{"compound": "Pd12Ti3Mg", "space_group": "P4/mmm, #123", "method": "r²SCAN", "interband contribution to ε2 at 3 eV": 26, "interband contribution to ε2 at 5 eV": 6.1}
{"compound": "TlIO3", "space_group": "R3m", "system": "electrons", "method": "HSE06 + spin-orbit coupling", "Seebeck coefficient α for a doping density of 1e+18/cm³ at 600 K [uV/K]": -499, "Seebeck coefficient α for a doping density of 1e+19/cm³ at 600 K [uV/K]": -303, "Seebeck coefficient α for a doping density of 1e+20/cm³ at 600 K [uV/K]": -128}
{"compound": "alpha-MnAs", "space_group": "P63/mmc", "method": "vdW-DF2", "spin magnetic moment μS on the manganese atom [Bohr magnetons]": 3.31, "spin magnetic moment μS on the arsenic atom [Bohr magnetons]": 0.14, "expt.": "ordered moment 2.7 μB (NiAs type, powder, for Mn, 293 K, magnetic form factor extrapolated to zero scattering vector, neutron diffraction), ordered moment 0.23 μB (NiAs type, for As, induced, antiparallel to Mn moment, neutron diffraction)"}
{"compound": "MgSi2H2Br2", "space_group": "R-3m, #166", "method": "HSE06", "calculated smallest valence-to-conduction band separation at the same k-point [eV]": 3.18}
{"compound": "Ba6SbTe2I3", "space_group": "C2/m, #12", "method": "r²SCAN+rVV10", "bulk elastic modulus [GPa]": 28}
{"compound": "Mn3Ag4O8", "space_group": "R32, #155", "method": "r²SCAN", "magnetic moment per atom [μB per atom]": 0.60}
{"compound": "In2NaI3", "space_group": "Immm, #71", "method": "r²SCAN", "average volume per atom [Å3/atom]": 39.8}
{"compound": "AgTe", "space_group": "C2/m, #12", "method": "HSE06", "bandgap calculated with spin–orbit coupling (SOC) [eV]": 0.00, "expt.": "AgTe (orthorhombic, Pnma): band gap 0.73 eV"}
{"compound": "BiAgCa (10-10) surface", "space_group": "P6_3mc, #186", "system": "a half layer of Ca termination above AgBi", "method": "r²SCAN+rVV10", "isotropic part of the surface stress tensor (positive for tension) [N/m]": -0.7}
{"compound": "Gd4CaO7", "space_group": "P-1, #2", "method": "r²SCAN", "energy above hull (E_hull) [meV/atom]": 38, "E_coh per atom [eV per atom]": 6.77, "theoretical density [g/cm³]": 7.23}
{"compound": "Ga2S2Te", "space_group": "I41md", "system": "+1.5% biaxial strain in the (110) plane", "method": "r²SCAN", "average volume per atom [Å3/atom]": 26.6}
{"compound": "CaAgTeF", "space_group": "P4/nmm", "method": "PBEsol", "enthalpy of formation [eV per atom]": -1.87}
{"compound": "Bi2Pb7", "space_group": "P-31m, #162", "system": "-0.8% isotropic strain within the (0001) plane", "method": "HSE06", "average volume per atom [Å3/atom]": 30.8}
{"compound": "CrCl6", "space_group": "P-31m", "method": "r²SCAN+D3(BJ)", "average volume per atom [Å3/atom]": 21.9}
{"compound": "Cs2RbLuH6", "space_group": "I4/m", "method": "PBEsol, at the ground state's structure", "estimated energy separation from the Ce³⁺ 5d state to the conduction band minimum [eV]": 0.76}
{"compound": "AgIBr4", "space_group": "C2/c, #15", "method": "r²SCAN+rVV10", "in-plane conduction-band effective mass [m0]": 0.81, "conduction-band density-of-states effective mass [m0]": 4.0, "electron effective density of states (Nc) at 300 K [cm^-3]": 2e+20, "energy separation to the next conduction band [eV]": 0.00, "hole effective mass mh* [m0]": 5.6, "intralayer hole effective mass [m0]": 5.0}
{"compound": "ZnIrCaSi2", "space_group": "I-4m2, #119", "method": "r²SCAN", "unsigned quadrupole coupling constant (QCC) of Zn [MHz]": 2.07, "position of the highest-frequency peak in the zinc NQR spectrum [MHz]": 0.621, "EFG asymmetry parameter η at the Si site": 0.33}
{"compound": "ZnK4Sb2", "space_group": "R-3m, #166", "system": "(10-10) biaxial strain, ε∥ = +2%, ε⊥ = 0", "method": "r²SCAN", "remark": "without LO-TO splitting", "highest optical phonon frequency at Γ [1/cm]": 276}
{"compound": "PuCsTe2", "space_group": "R-3m, #166", "method": "r²SCAN+rVV10", "energy above hull (E_hull) [meV/atom]": 0.0, "E_coh per atom [eV per atom]": 3.84, "theoretical density [g/cm³]": 6.42, "ΔHf (incl. SOC) [eV per atom]": -1.443}
{"compound": "GaAlCr5Mo", "space_group": "Pmm2, #25", "system": "+2.4% isotropic strain within the (001) plane", "method": "r²SCAN", "average volume per atom [Å3/atom]": 12.8}
{"compound": "AgIrSr5", "space_group": "C2/c, #15", "method": "r²SCAN", "bandgap calculated with spin–orbit coupling (SOC) [eV]": 0.00}
{"compound": "ZnPt5Mn2", "system": "thin film exposing the (100) face, ~8 Å slab cut parallel to {110} of the cubic parent structure, with Cr occupying the outermost Mn sites", "method": "HSE06", "magnetic moment per atom [μB per atom]": 1.15}
{"compound": "P-6m2 WN(10-10) on Pbam PbZrO3(001)", "method": "r²SCAN+rVV10", "shortest distance across the interface [Å]": 2.08, "dipole-induced potential shift at the interface [eV]": 2.41}
{"compound": "PtBe16Sn8Ge7As32", "space_group": "P2", "method": "r²SCAN", "magnetic moment per atom [μB per atom]": 0.00}